Simulation summary

BiIn2SbSe4 in P2/m, (001) plane strained biaxially by -0.8% by PET-OMAD-S (machine-learned potential) (remark: without LO-TO splitting) → maximum zone-center phonon frequency (no LO-TO splitting) 161 cm^-1
interface between MoP and diamond(100) by r²SCAN with HSE06 band edges (remark: this method failed its lab check) → electron injection barrier 4.36 eV, hole injection barrier 0.94 eV
Sr2P4O12·6H2O in P-1 by r2SCAN meta-GGA → energy above the ground-state hull 25 meV per atom, atomisation energy per atom 4.57 eV/atom, crystal density 2.64 g/cm3
K3CmAs2S8 in C2/c by r²SCAN+rVV10 → average K Bader charge 0.84 e, average Bader charge of Cm 1.89 e, average As Bader charge 1.21 e, average S Bader charge -0.85 e
ordered Zr0.8Ti0.2Mg in P4/mmm, (001) plane strained biaxially by -1% by HSE12 → calculated E_gap 0.00 eV
C5H6N10O in P-1 by r²SCAN+rVV10 → electron effective mass m* 13.00 m_e
Ni2InSbO6 in R3, temperature: 300 by r²SCAN+rVV10 (remark: without scattering by spins) → largest eigenvalue of κ_lat (r2SCAN, phonon BTE, T = 300 K) 14.18 W/(m K), directionally averaged lattice thermal conductivity κl at 300 K for a monoisotopic composition (Peierls–Boltzmann equation, r2SCAN) 14.27 W/(m K), κ_lat along the a axis at 300 K from the phonon Boltzmann equation in r2SCAN 14.18 W/(m K), component of the lattice thermal conductivity tensor along b at 300 K (DFT-r2SCAN, BTE) 14.18 W/(m K), lattice thermal conductivity along [001] at 300 K obtained by solving the BTE with r2SCAN force constants 14.17 W/(m K)
R-3m TlErS2(0001)/Fm-3m CaF2(111) interface by r²SCAN+rVV10 → work of interfacial separation 0.186 J/m2, shortest nearest-neighbour distance across the interface 3.31 Å, interface dipole 0.110 eV